First-principles data

According to r²SCAN+rVV10, ClF5Te (No. 1) has a net magnetic moment of 0.00 μB/formula unit.

According to r²SCAN+rVV10, Bi3O9Ru2Sc (No. 12) (remark: another spin order may be lower) has a net magnetic moment of 2.27 μB/formula unit.

At the r²SCAN+U level, TiV2O4 (Fd-3m) shows a net magnetic moment of 0.00 μB/formula unit.

According to r2SCAN meta-GGA, NaSr4N2I3 (P-6m2) has a net magnetic moment of 0.00 μB/formula unit.

According to HSE06 hybrid DFT, VPt3 (Pm-3m) has a net magnetic moment of 1.26 μB/formula unit.

At the HSE06 hybrid DFT level, Cu2F3KS2Si (No. 81) shows a net magnetic moment of 0.00 μB/formula unit.

At the r²SCAN+rVV10 level, Hf3V2Ge3 (P63/mcm) shows a net magnetic moment of 0.00 μB/formula unit.

At the rev-vdW-DF2 level, FMoP (No. 187) shows a net magnetic moment of 0.30 μB/formula unit.

At the r2SCAN meta-GGA level, Cs2KMg3P3 (No. 189) shows a net magnetic moment of 0.00 μB/formula unit.

According to DFT (PBE), CaHfIrO6Sr (No. 82) (remark: another spin order may be lower) has a net magnetic moment of 0.73 μB/formula unit.

According to r2SCAN meta-GGA, Co2Ge3S8 (No. 82) has a net magnetic moment of 0.00 μB/formula unit.

At the r2SCAN meta-GGA level, Ag2BiK (No. 65) shows a net magnetic moment of 0.00 μB/formula unit.

At the r2SCAN meta-GGA level, GeO4Ti (No. 31) shows a net magnetic moment of 0.00 μB/formula unit.

At the HSE06 hybrid DFT level, CuO6TaV (No. 1) (remark: not the ground state) shows a net magnetic moment of 1.00 μB/formula unit.

At the r2SCAN meta-GGA level, weberite-type Gd3NbO7 (No. 63) shows a net magnetic moment of 7.00 μB/formula unit.

According to r2SCAN meta-GGA, GeSiV (No. 153) has a net magnetic moment of 0.30 μB/formula unit.

At the r2SCAN meta-GGA level, AsNi7 (No. 225) shows a net magnetic moment of 3.91 μB/formula unit.

According to r2SCAN meta-GGA, C3In2Zr5 (No. 166) has a net magnetic moment of 0.00 μB/formula unit.

At the r2SCAN meta-GGA level, CsK2CuO2 (P42/m) shows a net magnetic moment of 0.00 μB/formula unit.

At the r²SCAN+rVV10 level, In2Rb4S5 (No. 2) shows a net magnetic moment of 0.00 μB/formula unit.

At the r2SCAN meta-GGA level, As6C6Mn2Ru (No. 162) (remark: not the ground state) shows a net magnetic moment of 0.00 μB/formula unit.

According to r²SCAN+U, CaMg6NiO8 (P4/mmm) has a net magnetic moment of 0.00 μB/formula unit.

According to r2SCAN meta-GGA, hexagonal BH4Li has a net magnetic moment of 0.00 μB/formula unit.

According to r2SCAN meta-GGA, O6ScYb3 (No. 148) has a net magnetic moment of 3.0 μB/formula unit.

According to r2SCAN meta-GGA, BiO4Tl (No. 43) has a net magnetic moment of 0.00 μB/formula unit.

According to r2SCAN meta-GGA, AsCoLa2N3Ti (No. 129) (remark: the magnetic order is undecided) has a net magnetic moment of 0.57 μB/formula unit.

At the DFT (PBEsol) level, B16CrSc7 (No. 191) shows a net magnetic moment of 0.00 μB/formula unit.

At the r2SCAN meta-GGA level, Ba3Mg4Na8O32P8Sr (No. 2) shows a net magnetic moment of 0.00 μB/formula unit.

According to r2SCAN meta-GGA, BaMo2O6 (P4/m) has a net magnetic moment of 0.00 μB/formula unit.

According to HSE06 hybrid DFT, theta-Al2O3 (C2/m) has a net magnetic moment of 0.00 μB/formula unit.

At the r2SCAN meta-GGA level, CuNbRu2 (No. 123) shows a net magnetic moment of 0.73 μB/formula unit.

According to r2SCAN meta-GGA, CsRu2P2 (I4/mmm) has a net magnetic moment of 0.00 μB/formula unit.